Simulation summary

Q: What does DFT-r2SCAN give for Ir₄ZrMg₃ [P4/mmm]?
A: The states at the Fermi level per eV per atom of its element (Zr 4d) is 0.33 and the states at the Fermi level per eV per atom of its element (Ir 5d) is 0.32.

Q: What does DFT-r2SCAN give for In₅CoHf [P4/mmm]?
A: The states at the Fermi level per eV per atom of its element (Hf 5d) is 0.72, the states at the Fermi level per eV per atom of its element (Co 3d) is 0.79, the states at the Fermi level per eV per atom of its element (In 5s) is 0.055 and the states at the Fermi level per eV per atom of its element (In 5p) is 0.17.

Task: estimate the DFT-r2SCAN result for Rh₉NiFe₂ [P4/mmm].
Answer: states at the Fermi level per eV per atom of its element (Fe 3d) 0.51, states at the Fermi level per eV per atom of its element (Ni 3d) 1.11 and states at the Fermi level per eV per atom of its element (Rh 4d) 0.94

Q: What does DFT-r2SCAN give for InAuTi [P6₃/mmc]?
A: The states at the Fermi level per eV per atom of its element (Ti 3d) is 0.88, the states at the Fermi level per eV per atom of its element (Au 5d) is 0.073, the states at the Fermi level per eV per atom of its element (In 5s) is 0.009 and the states at the Fermi level per eV per atom of its element (In 5p) is 0.20.

Task: estimate the r2SCAN+rVV10 result for La₆Ge₂SeS₃ [C2/m].
Answer: states at the Fermi level per eV per atom of its element (La 5d) 0.49, states at the Fermi level per eV per atom of its element (La 4f) 0.081, states at the Fermi level per eV per atom of its element (Ge 4s) 0.001, states at the Fermi level per eV per atom of its element (Ge 4p) 0.16, states at the Fermi level per eV per atom of its element (Se 4p) 0.050 and states at the Fermi level per eV per atom of its element (S 3p) 0.047

Q: What does DFT-r2SCAN give for K2Pd3As [R-3m]?
A: The states at the Fermi level per eV per atom of its element (Pd 4d) is 0.23, the states at the Fermi level per eV per atom of its element (As 4s) is 0.002 and the states at the Fermi level per eV per atom of its element (As 4p) is 0.44.

Task: estimate the r2SCAN+rVV10 result for La6GeSe4 [Cmcm].
Answer: states at the Fermi level per eV per atom of its element (La 5d) 0.79, states at the Fermi level per eV per atom of its element (La 4f) 0.12, states at the Fermi level per eV per atom of its element (Ge 4s) 0.008, states at the Fermi level per eV per atom of its element (Ge 4p) 0.098 and states at the Fermi level per eV per atom of its element (Se 4p) 0.053

Task: estimate the DFT-r2SCAN result for TiPt4Al3 [Pmma].
Answer: states at the Fermi level per eV per atom of its element (Ti 3d) 1.08, states at the Fermi level per eV per atom of its element (Pt 5d) 0.29 and states at the Fermi level per eV per atom of its element (Al 3p) 0.24

Task: estimate the DFT-r2SCAN result for CaTi4S8 [R-3m].
Answer: states at the Fermi level per eV per atom of its element (Ca 3d) 0.11, states at the Fermi level per eV per atom of its element (Ti 3d) 0.95 and states at the Fermi level per eV per atom of its element (S 3p) 0.072

Q: What does DFT-r2SCAN give for ZnCu₃Ca₂Si₄ [P4̄m2]?
A: The states at the Fermi level per eV per atom of its element (Ca 3d) is 0.21, the states at the Fermi level per eV per atom of its element (Cu 3d) is 0.12, the states at the Fermi level per eV per atom of its element (Zn 3d) is 0.021 and the states at the Fermi level per eV per atom of its element (Si 3p) is 0.43.

Q: What does DFT-r2SCAN give for IrCr₄W [F4̄3m]?
A: The states at the Fermi level per eV per atom of its element (W 5d) is 1.07, the states at the Fermi level per eV per atom of its element (Cr 3d) is 0.96 and the states at the Fermi level per eV per atom of its element (Ir 5d) is 0.62.

Q: What does DFT-r2SCAN give for ZnPd₃Ba₃ [C2/m]?
A: The states at the Fermi level per eV per atom of its element (Ba 5d) is 0.41, the states at the Fermi level per eV per atom of its element (Pd 4d) is 0.080 and the states at the Fermi level per eV per atom of its element (Zn 3d) is 0.004.

Task: estimate the DFT-r2SCAN result for Ir3Te2Se6 [R-3].
Answer: states at the Fermi level per eV per atom of its element (Ir 5d) 0.46, states at the Fermi level per eV per atom of its element (Te 5s) 0.098, states at the Fermi level per eV per atom of its element (Te 5p) 0.24 and states at the Fermi level per eV per atom of its element (Se 4p) 0.30

Q: What does DFT-r2SCAN give for RhCo₂Hf₃ [P4/mmm]?
A: The states at the Fermi level per eV per atom of its element (Hf 5d) is 0.61, the states at the Fermi level per eV per atom of its element (Co 3d) is 0.17 and the states at the Fermi level per eV per atom of its element (Rh 4d) is 0.47.

Task: estimate the DFT-r2SCAN result for PtCaSi₂ [Cmcm].
Answer: states at the Fermi level per eV per atom of its element (Ca 3d) 0.23, states at the Fermi level per eV per atom of its element (Pt 5d) 0.18 and states at the Fermi level per eV per atom of its element (Si 3p) 0.28

Task: estimate the DFT-r2SCAN result for Pt₅Mg [Cmmm].
Answer: states at the Fermi level per eV per atom of its element (Pt 5d) 0.80

Task: estimate the DFT-r2SCAN result for Ru₅MnHf₆ [Immm].
Answer: states at the Fermi level per eV per atom of its element (Hf 5d) 0.15, states at the Fermi level per eV per atom of its element (Mn 3d) 0.25 and states at the Fermi level per eV per atom of its element (Ru 4d) 0.12

Q: What does DFT-r2SCAN give for Cu₅Te₂S₂ [C2/m]?
A: The states at the Fermi level per eV per atom of its element (Cu 3d) is 0.29, the states at the Fermi level per eV per atom of its element (Te 5s) is 0.006, the states at the Fermi level per eV per atom of its element (Te 5p) is 0.46 and the states at the Fermi level per eV per atom of its element (S 3p) is 0.54.

Q: What does DFT-r2SCAN give for Sn₂AlCa [I4/mmm]?
A: The states at the Fermi level per eV per atom of its element (Ca 3d) is 0.24, the states at the Fermi level per eV per atom of its element (Al 3p) is 0.072, the states at the Fermi level per eV per atom of its element (Sn 5s) is 0.033 and the states at the Fermi level per eV per atom of its element (Sn 5p) is 0.36.

Task: estimate the DFT-r2SCAN result for CuMg₂Ca₂ [Cmc2₁].
Answer: states at the Fermi level per eV per atom of its element (Ca 3d) 0.59 and states at the Fermi level per eV per atom of its element (Cu 3d) 0.053

Task: estimate the DFT-r2SCAN result for CuLaSbO [P4/nmm].
Answer: states at the Fermi level per eV per atom of its element (La 5d) 0.10, states at the Fermi level per eV per atom of its element (La 4f) 0.038, states at the Fermi level per eV per atom of its element (Cu 3d) 0.27, states at the Fermi level per eV per atom of its element (Sb 5s) 0.024, states at the Fermi level per eV per atom of its element (Sb 5p) 0.80 and states at the Fermi level per eV per atom of its element (O 2p) 0.044

Task: estimate the DFT-r2SCAN result for AuBe5-type Pt₅U.
Answer: states at the Fermi level per eV per atom of its element (U 6d) 0.19, states at the Fermi level per eV per atom of its element (U 5f) 1.70 and states at the Fermi level per eV per atom of its element (Pt 5d) 0.33

Q: What does DFT-r2SCAN give for Zn₁₆AgCa₂ [R3m]?
A: The states at the Fermi level per eV per atom of its element (Ca 3d) is 0.61, the states at the Fermi level per eV per atom of its element (Ag 4d) is 0.037 and the states at the Fermi level per eV per atom of its element (Zn 3d) is 0.007.

Q: What does DFT-r2SCAN give for AuCuSb [P4/nmm]?
A: The states at the Fermi level per eV per atom of its element (Cu 3d) is 0.14, the states at the Fermi level per eV per atom of its element (Au 5d) is 0.12, the states at the Fermi level per eV per atom of its element (Sb 5s) is 0.052 and the states at the Fermi level per eV per atom of its element (Sb 5p) is 0.62.

Q: What does DFT-r2SCAN give for Ni14GaAs [P4/mmm]?
A: The states at the Fermi level per eV per atom of its element (Ni 3d) is 1.24, the states at the Fermi level per eV per atom of its element (Ga 4s) is 0.077, the states at the Fermi level per eV per atom of its element (Ga 4p) is 0.20, the states at the Fermi level per eV per atom of its element (As 4s) is 0.065 and the states at the Fermi level per eV per atom of its element (As 4p) is 0.25.

Q: What does DFT-r2SCAN give for Ti2Rh3Ir3 [Pmmm]?
A: The states at the Fermi level per eV per atom of its element (Ti 3d) is 0.52, the states at the Fermi level per eV per atom of its element (Rh 4d) is 0.57 and the states at the Fermi level per eV per atom of its element (Ir 5d) is 0.66.

Task: estimate the r2SCAN+rVV10 result for La₃PSe₂ [C2/m].
Answer: states at the Fermi level per eV per atom of its element (La 5d) 0.63, states at the Fermi level per eV per atom of its element (La 4f) 0.12, states at the Fermi level per eV per atom of its element (P 3p) 0.056 and states at the Fermi level per eV per atom of its element (Se 4p) 0.057

Q: What does DFT-r2SCAN give for FeMo₃ [Cmmm]?
A: The states at the Fermi level per eV per atom of its element (Mo 4d) is 0.49 and the states at the Fermi level per eV per atom of its element (Fe 3d) is 0.45.

Task: estimate the DFT-r2SCAN result for Cd₃NaRb₄F₁₂ [Im3̄m].
Answer: states at the Fermi level per eV per atom of its element (Cd 4d) 0.46 and states at the Fermi level per eV per atom of its element (F 2p) 0.40

Q: What does DFT-r2SCAN give for RuY₂LaSr [P4/mmm]?
A: The states at the Fermi level per eV per atom of its element (Sr 4d) is 0.54, the states at the Fermi level per eV per atom of its element (La 5d) is 0.85, the states at the Fermi level per eV per atom of its element (La 4f) is 0.098, the states at the Fermi level per eV per atom of its element (Y 4d) is 0.57 and the states at the Fermi level per eV per atom of its element (Ru 4d) is 0.25.

Task: estimate the r2SCAN+rVV10 result for AuLa₂Sb [Cmcm].
Answer: states at the Fermi level per eV per atom of its element (La 5d) 0.85, states at the Fermi level per eV per atom of its element (La 4f) 0.078, states at the Fermi level per eV per atom of its element (Au 5d) 0.047, states at the Fermi level per eV per atom of its element (Sb 5s) 0.007 and states at the Fermi level per eV per atom of its element (Sb 5p) 0.10

Q: What does DFT-r2SCAN give for In₅Pt₃Sc₂ [Cmc2₁]?
A: The states at the Fermi level per eV per atom of its element (Sc 3d) is 0.93, the states at the Fermi level per eV per atom of its element (Pt 5d) is 0.23, the states at the Fermi level per eV per atom of its element (In 5s) is 0.056 and the states at the Fermi level per eV per atom of its element (In 5p) is 0.40.